Calculated properties

We ran r2SCAN shifted to the HSE06 gap on Ba1 P2 Si2 (No. 105) and found that its calculated energy difference ΔE (absorption onset minus band gap) is 0.69 eV, its direct-transition absorption onset at α = 10 × 10⁴ cm⁻¹ is 2.33 eV, its absorption coefficient at 589 nm from direct transitions is 1.8 per μm and its theoretical maximum power conversion efficiency of a 0.5 μm thick solar cell from direct absorption is 14.0 %.
We ran r2SCAN shifted to the HSE06 gap + SOC on Hg1 I2 O2 Pb2 (No. 12) and found that its calculated energy difference ΔE (absorption onset minus band gap) is 0.48 eV, its direct-transition absorption onset at α = 10 × 10⁴ cm⁻¹ is 3.16 eV, its absorption coefficient at 589 nm from direct transitions is 0.00 per μm and its theoretical maximum power conversion efficiency of a 0.5 μm thick solar cell from direct absorption is 6.2 %.
When RbK2GdCr2O8 (C2) is calculated with r2SCAN+U shifted to the HSE06 gap, the calculated energy difference ΔE (absorption onset minus band gap) is 0.04 eV, the direct-transition absorption onset at α = 10 × 10⁴ cm⁻¹ is 2.59 eV, the absorption coefficient at 589 nm from direct transitions is 0.00 per μm and the theoretical maximum power conversion efficiency of a 0.5 μm thick solar cell from direct absorption is 11.1 %.
We ran r2SCAN+U shifted to the HSE06 gap on vanadyl difluoride (No. 1) and found that its calculated energy difference ΔE (absorption onset minus band gap) is 0.07 eV, its direct-transition absorption onset at α = 10 × 10⁴ cm⁻¹ is 2.67 eV, its absorption coefficient at 589 nm from direct transitions is 0.00 per μm and its theoretical maximum power conversion efficiency of a 0.5 μm thick solar cell from direct absorption is 12.6 %.
When Co1 O4 Te1 (No. 10) is calculated with r2SCAN+U+rVV10 shifted to the HSE06 gap, the calculated energy difference ΔE (absorption onset minus band gap) is 0.79 eV, the direct-transition absorption onset at α = 10 × 10⁴ cm⁻¹ is 4.34 eV, the absorption coefficient at 589 nm from direct transitions is 0.00 per μm and the theoretical maximum power conversion efficiency of a 0.5 μm thick solar cell from direct absorption is 5.1 %.
When Ag3 Bi1 Se3 (No. 148) is calculated with r2SCAN+rVV10 shifted to the HSE06 gap, the calculated energy difference ΔE (absorption onset minus band gap) is 0.15 eV, the direct-transition absorption onset at α = 10 × 10⁴ cm⁻¹ is 1.78 eV, the absorption coefficient at 589 nm from direct transitions is 42 per μm and the theoretical maximum power conversion efficiency of a 0.5 μm thick solar cell from direct absorption is 27.0 %.
When ordered LiCdSb0.5P0.5 (No. 160) is calculated with r2SCAN shifted to the HSE06 gap, the calculated energy difference ΔE (absorption onset minus band gap) is 0.12 eV, the direct-transition absorption onset at α = 10 × 10⁴ cm⁻¹ is 2.19 eV, the absorption coefficient at 589 nm from direct transitions is 8.1 per μm and the theoretical maximum power conversion efficiency of a 0.5 μm thick solar cell from direct absorption is 7.6 %.
When Bi2 Cu2 O2 S1 Te1 (No. 99) is calculated with r2SCAN shifted to the HSE06 gap, the calculated energy difference ΔE (absorption onset minus band gap) is 0.56 eV, the direct-transition absorption onset at α = 10 × 10⁴ cm⁻¹ is 2.03 eV, the absorption coefficient at 589 nm from direct transitions is 14 per μm and the theoretical maximum power conversion efficiency of a 0.5 μm thick solar cell from direct absorption is 11.4 %.
When Cs2 Po2 Pt1 (No. 71) is calculated with r2SCAN shifted to the HSE06 gap + SOC, the calculated energy difference ΔE (absorption onset minus band gap) is 0.68 eV, the direct-transition absorption onset at α = 10 × 10⁴ cm⁻¹ is 1.92 eV and the theoretical maximum power conversion efficiency of a 0.5 μm thick solar cell from direct absorption is 14.6 %.
We ran r2SCAN shifted to the HSE06 gap on Ba3(PSe4)(PO4) (P-1) and found that its calculated energy difference ΔE (absorption onset minus band gap) is 0.31 eV, its direct-transition absorption onset at α = 10 × 10⁴ cm⁻¹ is 3.45 eV, its absorption coefficient at 589 nm from direct transitions is 0.00 per μm and its theoretical maximum power conversion efficiency of a 0.5 μm thick solar cell from direct absorption is 8.6 %.
We ran r2SCAN+rVV10 shifted to the HSE06 gap on C16H12N8S2 (No. 2) and found that its calculated energy difference ΔE (absorption onset minus band gap) is 0.04 eV, its direct-transition absorption onset at α = 10 × 10⁴ cm⁻¹ is 2.82 eV, its absorption coefficient at 589 nm from direct transitions is 0.00 per μm and its theoretical maximum power conversion efficiency of a 0.5 μm thick solar cell from direct absorption is 4.3 %.
We ran r2SCAN+U+rVV10 shifted to the HSE06 gap on Cl6 Fe2 Fr1 (No. 5) and found that its calculated energy difference ΔE (absorption onset minus band gap) is 0.86 eV, its direct-transition absorption onset at α = 10 × 10⁴ cm⁻¹ is 3.48 eV, its absorption coefficient at 589 nm from direct transitions is 0.17 per μm and its theoretical maximum power conversion efficiency of a 0.5 μm thick solar cell from direct absorption is 8.9 %.
We ran r2SCAN+rVV10 shifted to the HSE06 gap on Ba3BAsS7 (Pnma) and found that its calculated energy difference ΔE (absorption onset minus band gap) is 0.42 eV, its direct-transition absorption onset at α = 10 × 10⁴ cm⁻¹ is 4.05 eV, its absorption coefficient at 589 nm from direct transitions is 0.00 per μm and its theoretical maximum power conversion efficiency of a 0.5 μm thick solar cell from direct absorption is 5.1 %.
We ran r2SCAN shifted to the HSE06 gap on Cu1 Hf1 In1 Se3 (No. 11) and found that its calculated energy difference ΔE (absorption onset minus band gap) is 0.38 eV, its direct-transition absorption onset at α = 10 × 10⁴ cm⁻¹ is 2.52 eV, its absorption coefficient at 589 nm from direct transitions is 4.5 per μm and its theoretical maximum power conversion efficiency of a 0.5 μm thick solar cell from direct absorption is 21.5 %.
When Ba1 Cd1 Ge1 Se4 (No. 40) is calculated with r2SCAN+rVV10 shifted to the HSE06 gap, the calculated energy difference ΔE (absorption onset minus band gap) is 0.59 eV, the direct-transition absorption onset at α = 10 × 10⁴ cm⁻¹ is 3.45 eV, the absorption coefficient at 589 nm from direct transitions is 0.00 per μm and the theoretical maximum power conversion efficiency of a 0.5 μm thick solar cell from direct absorption is 4.4 %.
We ran r2SCAN+rVV10 shifted to the HSE06 gap on Ac1 O3 Rb3 (No. 74) and found that its calculated energy difference ΔE (absorption onset minus band gap) is 1.10 eV, its direct-transition absorption onset at α = 10 × 10⁴ cm⁻¹ is 4.04 eV, its absorption coefficient at 589 nm from direct transitions is 0.00 per μm and its theoretical maximum power conversion efficiency of a 0.5 μm thick solar cell from direct absorption is 6.5 %.